Calculated properties

| crystal | symmetry | system | functional | remark | result |
|---|---|---|---|---|---|
| Cs3VF8 | P63mc | - | r²SCAN+U | - | modulus of rigidity 8 GPa; elastic modulus (E) 22 GPa |
| CoNb2O6 | C2/m | - | r²SCAN+U | - | mean atomic spin moment of cobalt including its induced spin density 3 μ_B |
| Mg3Pd | Cmcm | - | r²SCAN | - | width of the hyperbolic region 0.00 eV; ⟨ε2^inter⟩ (800–2500 nm) 37 |
| CaSi6N8 | Imm2 | - | r²SCAN | - | avg. Bader vol. (Ca) 14.9 Å3; avg. Bader vol. (Si) 4.4 Å3; avg. Bader vol. (N) 16.8 Å3 |
| wurtz-kesterite Ag₂CdSnS₄ | - | - | r²SCAN+rVV10 | - | energy offset between the first and second valence bands 0.01 eV |
| Cs₂PtIr₂Te₆ | P-31m | temperature: 300, bands: hse06, carriers: holes, doping: 19 | AMSET without the carriers' screening of phonons (r²SCAN's bands fitted to HSE06's, with spin-orbit coupling) | - | Seebeck coefficient calculated with AMSET at 300 K and a hole concentration of 10¹⁹ cm⁻³ 331 uV/K; peak thermoelectric power factor (PF) for holes calculated with AMSET at 300 K 6.3 μW/(cm K²); maximum p-type power factor along the best axis at 300 K from AMSET 9.4 μW/(cm K²); AMSET p-type PF_best/PF_worst at 300 K and the optimal doping for the best axis 184.8; ZT_max (p-type, T = 300 K, κph assumed) 0.16 |
| UB₂O₆ | C2/c | T = 300 K | r²SCAN+rVV10 | - | median group velocity of heat-carrying phonons along the direction of lowest thermal conductivity 1.4 km/s |
| ScZr₃ | P6₃/mmc | - | LDA | - | mean E_vac for a set of vacancies 2.48 eV |
| KTaWO6 | Ima2 | - | r²SCAN | - | formation energy -2.69 eV/atom |
| LaZn₂GeC | Cmcm | - | optPBE-vdW | - | average DOS within approximately ±0.4 eV of the Fermi level 0.409 states/eV per atom |
| film of Ta₂AlC on SiGe(001) | - | - | r²SCAN with HSE06 band edges | this method failed its lab check | Schottky barrier to the conduction band 0.56 eV; Schottky barrier to the valence band 0.48 eV |
| HfNbSe₂Te₂ | P-3m1 | - | optB88-vdW | - | average DOS within approximately ±0.2 eV of the Fermi level 0.498 states/eV per atom |
| Hf₂AlC MAX phase | - | - | r²SCAN, with independent particles | - | k (film, λ = 365 nm) 2.45; thin-film refractive index (n) at λ = 365 nm 2.66 |
| BaHf₄N₆ | Cmcm | - | HSE | - | theoretical Eg (direct) 1.25 eV; theoretical E_gap with SO coupling 1.24 eV; theoretical lowest direct bandgap including spin-orbit interaction 1.24 eV |
| HfWS2Se2 | C2/m | - | rVV10 | without LO-TO splitting | highest phonon wavenumber at q = 0 (without LO–TO splitting) 316 cm-1 |
| LaSbTe | P4/nmm | - | PBEsol with spin–orbit coupling | - | plasma frequency along the a axis 5.0 eV; ħω_p,c 1.9 eV |
| FeZrTe | F-43m | - | HSE06 with spin–orbit coupling | - | 900 K conductivity-to-relaxation-time ratio (undoped) 0.00057 ×10¹⁸ per Ω m s |
| NbPd₂Au | Pm | - | r²SCAN | - | CIELAB lightness 80; a* value 0.00; CIE 1976 b* coordinate 2; chroma (C*ab) 2 |
| La8P3S5 | R-3m | - | r²SCAN+rVV10 | - | spectral reflectance R(λ) at 450 nm 25 %; spectral reflectance R(λ) at 550 nm 15 %; spectral reflectance R(λ) at 633 nm 6 %; spectral reflectance R(λ) at 650 nm 5 % |
| RbAgSrI₄ | P2₁/m | - | r²SCAN+rVV10 | - | energy above the hull (EAH) 33 meV/atom; crystal binding energy relative to isolated atoms 3.07 eV/atom; calculated density 4.65 g/cm3; spin-orbit-corrected formation energy per atom -1.370 eV/atom |
| SnTaVS₆ | P-31m | - | rev-vdW-DF2 | not the ground state | calculated density 4.890 g/cm3; mean nearest-neighbour distance 2.454 Å; a 6.209 Å; length of lattice vector c 11.04 Å |
| melt-quenched amorphous germanium-arsenic-tellurium (32 at.% Ge, 11 at.% As and 57 at.% Te) | - | - | r²SCAN+rVV10 | a learned potential made the glass | mass density (ρ) 5.357 g/cm3; elastic modulus (E) 23.5 GPa; average number of nearest neighbors per atom 2.77; mean bond distance 2.649 Å; formation energy E_f 0.0624 eV/atom |
| CaI₂(0001) [P-3m1] grown on GaAs(110) [F-43m] | - | - | r²SCAN+rVV10 | - | W_sep 0.185 J/m^2; closest atomic contact across the interface 3.90 Å; interfacial dipole -0.190 eV |
| Ba₂ZnTeO₆ | Fm-3m | conduction-band electrons | r²SCAN with spin–orbit coupling | - | Seebeck coefficient α for a doping density of 1e+18/cm³ at 300 K -311 uV/K; Seebeck coefficient α for a doping density of 1e+19/cm³ at 300 K -134 uV/K; Seebeck coefficient α for a doping density of 1e+20/cm³ at 300 K -36 uV/K |
| NaSrBiSe₃ | P2₁/m | - | r²SCAN with spin–orbit coupling | - | spin-orbit-induced spin splitting in the valence band 0.00 meV; valence-band spin-splitting constant 0.00 eV Å; spin splitting ΔCB 0.00 meV; conduction band spin splitting parameter αc 0.00 eV Å |
| Rb₂Ni(H₂P₂O₇)₂·2H₂O | P-1 | - | r²SCAN+U | - | hole effective mass mh* at 16° to the [011] axis 7.2 mₑ; hole effective mass mh* at 19° to the [01−1] axis 9.3 mₑ |
| GeS | P2₁/m | - | r²SCAN and r²SCAN+rVV10 | - | maximum polar-mode LO frequency ωLO 313 cm-1 |
| Pr₃Co₂Sn₇ | Cmmm | - | r²SCAN | - | calculated density 7.87 g/cm3; decomposition energy (negative if stable) 14 meV/atom; total DOS at the Fermi energy 0.60 per eV per atom |
| Sr₂MgWO₆ | C2/m | - | r²SCAN | - | average Bader charge of Sr 1.64 e; average Bader charge of Mg 1.76 e; average Bader charge of W 3.13 e; average Bader charge of O -1.36 e |
| Pd₂Ag₄Au₅ | C2/m | - | r²SCAN | - | formation energy -0.05 eV/atom |
| Sr₂Cu(OH)₆ | P2₁/c | - | r²SCAN+U | - | magnitude of the Cu quadrupole coupling constant 67.4 MHz; Cu NQR frequency ν_NQR (highest line) 33.7 MHz |
| Cs3GaSn4 | Pmmn | - | r²SCAN | - | formation energy -0.30 eV/atom |